Simulation summary

formula, symmetry, theory, remark, net moment [μB/formula unit]
NiSeO4, Cmcm, r2SCAN+U, -, 0.00
intermetallic La3CuAg3, Imm2, DFT-r2SCAN, -, 0.6
GaLiSi2O6 clinopyroxene, C2/c, DFT-HSE06, -, 0.00
SrTi2SnO6 (strontium titanium tin oxide), R3m, DFT-r2SCAN, -, 0.00
Nb3TiLaSr3O12, R-3m, DFT-r2SCAN, -, 0.00
VSn2I6 (vanadium tin iodide), C2/m, LC-ωPBE, -, 3.00
Al3C2N, P-6m2, DFT-r2SCAN, -, 0.00
intermetallic MnPd, Pm-3m, OFR2, in its own antiferromagnetic order, 0.00
intermetallic CaSn8, P-3m1, DFT-r2SCAN, -, 0.00
BaReO3 (barium rhenium oxide), Pm-3m, DFT-r2SCAN, -, 0.00
KOsO3 (potassium osmium oxide), Pm-3m, DFT-r2SCAN, -, 0.00
Sc4Zr3O12 (scandium zirconium oxide), R3, DFT-r2SCAN, -, 0.00
intermetallic CoInCu, P3m1, DFT-PBE, -, 0.00
SnCsIBr2, Pmc21, DFT-r2SCAN, -, 0.00
Ga4GeSiS2, I-4, DFT-r2SCAN, -, 0.00
Co2Fe3CrY2C2, Fmmm, DFT-PBEsol, another spin order may be lower, 4.37